Cs3 F16 O2 P3 [P-1], element: O; BSE on r2SCAN; E_CBM − E_peak for the first O K-edge XANES peak (BSE): 7.2 eV; linear dichroism in O K-edge XAS: 16.84 Mb